Calculated properties

With r2SCAN, we obtain for trigonal Re₂CdBa₃O₉ [#164] a 2p-projected electron count per O site in the occupied bands of 5.0 and an occupied O 2p band centre relative to the VBM of -4.54 eV.
With r2SCAN, we obtain for trigonal Al₂Pt₃ [#164] a 5d-projected electron count per Pt site in the occupied bands of 9.1, a normalized first moment of the occupied Pt 5d projected density of states about EF of -4.19 eV, a 3p-projected electron count per Al site in the occupied bands of 2.2 and a normalized first moment of the occupied Al 3p projected density of states about EF of -5.00 eV.
Calculations on CaLaFeVO6 [Pc] with r²SCAN+U yield a 5d-projected electron count per La site in the occupied bands of 1.2, an occupied La 5d band centre relative to the VBM of -4.18 eV, a 4f-projected electron count per La site in the occupied bands of 0.2, an occupied La 4f band centre relative to the VBM of -3.11 eV, a 3d-projected electron count per Fe site in the occupied bands of 5.6 and an occupied Fe 3d band centre relative to the VBM of -6.69 eV.
Calculations on tetragonal CuPtLaSi₂ [#119] with r2SCAN yield a 3d-projected electron count per Cu site in the occupied bands of 9.7, a normalized first moment of the occupied Cu 3d projected density of states about EF of -3.38 eV, a 3p-projected electron count per Si site in the occupied bands of 3.0 and a normalized first moment of the occupied Si 3p projected density of states about EF of -3.55 eV.
Calculations on La4Co2In5 [P2/m] with r2SCAN yield a 5s-projected electron count per In site in the occupied bands of 1.2, a normalized first moment of the occupied In 5s projected density of states about EF of -5.29 eV, a 5p-projected electron count per In site in the occupied bands of 2.0 and a normalized first moment of the occupied In 5p projected density of states about EF of -1.96 eV.
With r2SCAN, we obtain for tetragonal ZnPd₃Ca₄ [#140] a 4d-projected electron count per Pd site in the occupied bands of 9.7, a normalized first moment of the occupied Pd 4d projected density of states about EF of -3.01 eV, a 3d-projected electron count per Zn site in the occupied bands of 10 and a normalized first moment of the occupied Zn 3d projected density of states about EF of -7.17 eV.
With r2SCAN, we obtain for orthorhombic AlMo₅V₆ [#71] a 3d-projected electron count per V site in the occupied bands of 3.9, a normalized first moment of the occupied V 3d projected density of states about EF of -1.73 eV, a 4d-projected electron count per Mo site in the occupied bands of 5.4, a normalized first moment of the occupied Mo 4d projected density of states about EF of -2.24 eV, a 3p-projected electron count per Al site in the occupied bands of 2.5 and a normalized first moment of the occupied Al 3p projected density of states about EF of -2.93 eV.
Calculations on Y8GaSn2 [C2/m] with r2SCAN yield a 5s-projected electron count per Sn site in the occupied bands of 1.3, a normalized first moment of the occupied Sn 5s projected density of states about EF of -7.74 eV, a 5p-projected electron count per Sn site in the occupied bands of 3.2 and a normalized first moment of the occupied Sn 5p projected density of states about EF of -2.45 eV.
Calculations on monoclinic Ga₅InAg₆ [#12] with r2SCAN yield a 4d-projected electron count per Ag site in the occupied bands of 9.8, a normalized first moment of the occupied Ag 4d projected density of states about EF of -5.26 eV, a 5s-projected electron count per In site in the occupied bands of 1.2, a normalized first moment of the occupied In 5s projected density of states about EF of -5.72 eV, a 5p-projected electron count per In site in the occupied bands of 2.2 and a normalized first moment of the occupied In 5p projected density of states about EF of -4.00 eV.
With r2SCAN, we obtain for tetragonal SnO₂ (tin dioxide) [#87] a 5s-projected electron count per Sn site in the occupied bands of 0.7, an occupied Sn 5s band centre relative to the VBM of -6.09 eV, a 5p-projected electron count per Sn site in the occupied bands of 0.9, an occupied Sn 5p band centre relative to the VBM of -3.36 eV, a 2p-projected electron count per O site in the occupied bands of 5.0 and an occupied O 2p band centre relative to the VBM of -1.99 eV.
Calculations on rhombohedral RhLaSr₂ [#160] with r2SCAN yield a 5d-projected electron count per La site in the occupied bands of 2.1, a normalized first moment of the occupied La 5d projected density of states about EF of -1.88 eV, a 4f-projected electron count per La site in the occupied bands of 0.2, a normalized first moment of the occupied La 4f projected density of states about EF of -2.15 eV, a 4d-projected electron count per Rh site in the occupied bands of 8.6 and a normalized first moment of the occupied Rh 4d projected density of states about EF of -2.32 eV.
With r2SCAN, we obtain for Cu2Au2Sn [P4/mbm] a 5p-projected electron count per Sn site in the occupied bands of 2.9 and a normalized first moment of the occupied Sn 5p projected density of states about EF of -3.96 eV.
Calculations on EuGa2O(BO3)2 [C2] with r2SCAN yield a 5d-projected electron count per Eu site in the occupied bands of 0.7, a normalized first moment of the occupied Eu 5d projected density of states about EF of -7.27 eV, a 4f-projected electron count per Eu site in the occupied bands of 7.0, a 4s-projected electron count per Ga site in the occupied bands of 0.5 and a normalized first moment of the occupied Ga 4s projected density of states about EF of -10.72 eV.
Calculations on orthorhombic GaInZnSc [#47] with r2SCAN yield a 3d-projected electron count per Sc site in the occupied bands of 2.2, a normalized first moment of the occupied Sc 3d projected density of states about EF of -1.78 eV, a 3d-projected electron count per Zn site in the occupied bands of 10, a normalized first moment of the occupied Zn 3d projected density of states about EF of -7.54 eV, a 5s-projected electron count per In site in the occupied bands of 1.2 and a normalized first moment of the occupied In 5s projected density of states about EF of -5.99 eV.
Calculations on triclinic C₁₉H₁₇NS [#2] with r²SCAN+rVV10 yield a 2p-projected electron count per C site in the occupied bands of 2.9, an occupied C 2p band centre relative to the VBM of -4.57 eV, a 1s-projected electron count per H site in the occupied bands of 0.7, an occupied H 1s band centre relative to the VBM of -5.82 eV, a 2p-projected electron count per N site in the occupied bands of 4.1 and an occupied N 2p band centre relative to the VBM of -4.66 eV.
Calculations on triclinic Co₂Ba₂As₂N [#2] with r2SCAN yield a 5p-projected electron count per Ba site in the occupied bands of 6.0, a normalized first moment of the occupied Ba 5p projected density of states about EF of -13.60 eV, a 3d-projected electron count per Co site in the occupied bands of 7.7, a normalized first moment of the occupied Co 3d projected density of states about EF of -2.51 eV, a 4s-projected electron count per As site in the occupied bands of 1.8 and a normalized first moment of the occupied As 4s projected density of states about EF of -10.93 eV.